Calculated properties

compound  symmetry  method  conventional cell volume [Å³]  number of formula units Z
ZnHgGe2P3As  P1  DFT (LDA)  169.7  1